formula & space group & theory & result \\
\hline
Ba2TiSbS6 & P-3m1 & PET-OMAD-S (machine-learned potential) & cell volume V 239.4 Å³; number of formula units Z 1; volume per atom 23.94 Å³ \\
Rh7Ag & Fm-3m & GGA-PBEsol & unit cell volume 443.2 Å³; number of formula units Z 4 \\
picotpaulite (Fe2TlS3) & - & GGA-PBEsol & unit cell volume (24 atoms) 455.4 Å³ \\
Y2Pt4CdGa & P-3m1 & r²SCAN & volume of the conventional unit cell (8 atoms) 155.3 Å³ \\